Simulation summary

PdF2-type magnesium fluoride (MgF2); DFT-r2SCAN; phonon entropy S$_{ph}$(50 K) 1.5 J/(mol K); phonon entropy S$_{ph}$(100 K) 9.6 J/(mol K); phonon entropy S$_{ph}$(200 K) 33.9 J/(mol K); phonon entropy S$_{ph}$(298 K) 55.8 J/(mol K); phonon entropy S$_{ph}$(600 K) 102.3 J/(mol K); phonon entropy S$_{ph}$(1000 K) 139.2 J/(mol K) [expt.: MgF2 (rutile, P42/mnm): standard entropy 57.2 J/(mol K) (298 K)]
MgPtSc$_{2}$O$_{6}$ in R-3; DFT-r2SCAN; phonon entropy S$_{ph}$(50 K) 6 J/(mol K); phonon entropy S$_{ph}$(100 K) 30 J/(mol K); phonon entropy S$_{ph}$(200 K) 99 J/(mol K); phonon entropy S$_{ph}$(298 K) 164 J/(mol K); phonon entropy S$_{ph}$(600 K) 311 J/(mol K); phonon entropy S$_{ph}$(1000 K) 432 J/(mol K)